DFT results

1. h-TmFeO3: r²SCAN+U unit cell volume 362.1 Å³, number of formula units Z 6
2. Ce2ZrO6 (cerium zirconium oxide) in P-3m1: r²SCAN unit-cell volume 113.2 Å³, number of atoms in the cell 9
3. CuP2O6 in C2/c: r²SCAN conventional cell volume (Z = 4) 450.7 Å³, volume per atom 12.52 Å³
4. V2CrMn in Fm-3m: MACE-MPA-0 (machine-learned potential) unit cell volume 195.3 Å³, number of formula units Z 4
5. spinel Ni2GeO4: r²SCAN+U+rVV10 unit cell volume 555.0 Å³, number of atoms in the cell 56
6. LiMn2Ge3O9 in P-1: PBE+U unit-cell volume (Z = 2) 381.9 Å³
7. K2CoI3F in Cm: r²SCAN+U cell volume V (Z = 2) 573.9 Å³
8. TiFe in Pm-3m: r²SCAN volume of the conventional unit cell (2 atoms) 25.42 Å³
9. Pb2Sn2CdTe5 (lead tin cadmium telluride) in P3m1: LDA unit cell volume 322.2 Å³, number of atoms in the cell 10
10. VRh2Ir intermetallic in Ama2: HSE conventional cell volume (Z = 4) 212.7 Å³, volume per atom 13.29 Å³
11. Fe2CoPd5 intermetallic in Pbam: r²SCAN cell volume V 222.2 Å³, number of formula units Z 2
12. W2Ir3RhAl2 intermetallic in I4mm: HSE unit-cell volume 222.8 Å³, number of formula units Z 2, volume per atom 13.92 Å³
13. Sc2Ta3Ir5 in P2/m: r²SCAN unit-cell volume (10 atoms) 161.8 Å³
14. Cu2CdSnTe4 in I-42m: r²SCAN conventional cell volume 483.8 Å³, number of atoms in the cell 16, volume per atom 30.24 Å³
15. Hf2V2CN3 in P4/mmm: r²SCAN (remark: doubtful) cell volume V (Z = 1) 85.32 Å³
16. EuIrGe2 (europium iridium germanide) in Cmcm: r²SCAN unit-cell volume 328.2 Å³, number of formula units Z 4